Simulation summary

Calculations on a sheet of CdSnSeTe (+2% biaxial strain in its plane) with PET-OMat-S (machine-learned potential) (remark: without LO-TO splitting) yield a maximum zone-center phonon frequency (no LO-TO splitting) of 158 cm^-1.
With CHGNet 0.3.0 (machine-learned potential), we obtain for Ti5Cu6Al [Immm, orthorhombic] (+1.6% (010) biaxial strain, out-of-plane dimension fixed) a strain-induced change in total energy of 5.022 meV per atom and an avg. in-plane stress (+ = tension) of 3.416 GPa.
With HSE12s, we obtain for Sc6IrCo5 [Cmmm, orthorhombic] (uniaxially strained by +4.5% along [001], zero transverse strain) a calculated energy band gap of 0.0 eV.
With r²SCAN, we obtain for Ag2AuV3S6 [P-62m] (remark: The state that began with all its spins parallel has lost its moments, and lies 14 meV per spin above this order in r2SCAN, which is far less than parallel spins do in the model. So its spins don't follow the model, and none of these values can be relied on) an asymptotic Curie temperature of -1160 K.
Calculations on Pm-3m ZrRh3(100) on Pnma SrHfO3(010) with r2SCAN+rVV10 yield a shortest interatomic distance across the interface of 2.10 Å and an interfacial dipole of 1.20 eV.
With r2SCAN+rVV10 shifted to the HSE06 gap, we obtain for BaYBr5 [C2/c, monoclinic] a n (λ = 589 nm, E at 31° to c) of 1.88, a refractive index along the b axis at 589 nm of 1.90 and a principal refractive index at 589 nm (54° from a) of 1.94.
Calculations on MnPd4Pt [Cmmm, orthorhombic] with r²SCAN yield a zz component of the Mn electric-field-gradient tensor in its principal axis system of -0.54 ×10²¹ V/m², an absolute value of the nuclear quadrupole coupling constant of manganese of 4.28 MHz and a highest ν_NQR(Mn) of 1.28 MHz.
Calculations on the (001) surface of Ag2BiBr2F3 [P-1] with r²SCAN (remark: perhaps lowered by a distortion) yield a specific surface energy of 0.2 J/m2.
Calculations on HfSSe on WSe2 with r2SCAN+rVV10 yield an interlayer binding energy per unit area of 15.65 meV/Å^2, a vdW gap width of 3.499 Å and an interfacial dipole of 0.069 eV.
Calculations on Hf2ZrPd [P4/mmm, tetragonal] with r²SCAN yield an absolute value of the nuclear quadrupole coupling constant of zirconium of 19.3 MHz, a highest ν_NQR(Zr) of 5.78 MHz, a zz component of the Pd electric-field-gradient tensor in its principal axis system of -4.90 ×10²¹ V/m², a quadrupole asymmetry parameter for palladium of 0.00, an absolute value of the nuclear quadrupole coupling constant of palladium of 78.3 MHz and a highest ν_NQR(Pd) of 23.5 MHz.
With r2SCAN0, we obtain for Ba3TiO5 [I4/mcm, tetragonal] a clamped-ion dielectric permittivity ε(∞) of 3.57, a lowest optical phonon frequency at Γ of -58 cm^-1 and a highest Γ-point phonon frequency including LO–TO splitting of 827 cm^-1.
Calculations on Mg4RhPtSi2 [P-6m2, hexagonal] with r²SCAN yield an ωp of 4.8 eV, a vF,rms of 0.96 ×10⁶ m/s, a density of states at the Fermi level for both spins of 0.16 per eV per atom, an Eliashberg coupling constant λ of 0.17, a transport electron-phonon coupling constant of 0.17 and a phonon energy ħω where cumulative λtr(ω) reaches λtr/2 of 21 meV.
With r2SCAN+SOC, we obtain for RbLi2TeCl [I4mm] an energy separation of the spin-split valence bands of 0.00 meV and an energy separation of the spin-split conduction bands of 0.00 meV.
Calculations on CaAlB3O7 [P3m1, trigonal] with r²SCAN yield an incompressibility of 166 GPa.
With r2SCAN+U, we obtain for K2NiF4-type SrLaCoO4 [I4mm, tetragonal] an average self-force constant of Sr of 139 N/m, an average self-force constant of La of 203 N/m, an average self-force constant of Co of 406 N/m and an average self-force constant of O of 164 N/m.
With r²SCAN, we obtain for ZrTi4In3 [P4/mmm, tetragonal] an occupation n_4d per Zr atom of 3.2, a zirconium 4d band centre (filled states only, Fermi level at zero) of -1.39 eV, an occupation n_3d per Ti atom of 2.9, a titanium 3d band centre (filled states only, Fermi level at zero) of -1.26 eV, an occupation n_5s per In atom of 1.1 and an indium 5s band centre (filled states only, Fermi level at zero) of -6.19 eV.